Formula, Space group, Functional, Result
CuYS2, P3m1, r²SCAN, NN Cu–S separation 2.29 angstrom; NN Y–S separation 2.67 angstrom
Ta5HfB4, P4/m, r²SCAN, nearest-neighbour B–B distance 1.88 angstrom; NN Ta–B separation 2.44 angstrom; NN Hf–B separation 2.55 angstrom